hexagonal Co2Ge (P63/mmc) / r2SCAN+rVV10 / net moment per formula unit: 0.00 μB
Bi2BeCs6Te (R-3m) / r2SCAN+rVV10 / net moment per formula unit: 0.00 μB